CsCuCl<sub>2</sub> (cesium copper chloride) in P4/nmm, No. 129; LDA (remark: doubtful); directional harmonic mean hole mass ⟨1/m<sub>h</sub>*⟩⁻¹: 1.804 m_0
Sr2Nb2O7 in C2/m; PBEsol (remark: doubtful); directional harmonic mean hole mass ⟨1/m<sub>h</sub>*⟩⁻¹: 1.762 m_0
BaPtF6 in R-3m; revTPSS (remark: doubtful); directional harmonic mean hole mass ⟨1/m<sub>h</sub>*⟩⁻¹: 6.317 m_0
Na2CdMnCl6 in R3; PBEsol (remark: doubtful); directional harmonic mean hole mass ⟨1/m<sub>h</sub>*⟩⁻¹: 1.423 m_0